Calculated properties

When the V_O defect in LaAgOTe (P4/nmm, no. 129) (optimal growth conditions for forming the defect) is calculated with r2SCAN with HSE06 band edges (remark: further charges may be stable), the formation energy with the Fermi level at midgap is 2.26 eV.
When Ra2Cd2P3 (C2/m, no. 12) is calculated with r2SCAN+rVV10, the occupation n_4d per Cd atom is 10, the DOS-weighted average of E − E_VBM over occupied Cd 4d states is -9.05 eV, the occupation n_3p per P atom is 4.7 and the DOS-weighted average of E − E_VBM over occupied P 3p states is -2.37 eV.
When HfAgIn2 (P4/mmm, no. 123) is calculated with r2SCAN, the DOS at EF with SOC is 0.32 per eV per atom.
We ran r2SCAN on the (1 1 0) facet of NbAu (Cmme, no. 67) (terminated by NbAu over NbAu) and found that its E_vac − EF is 4.3 eV.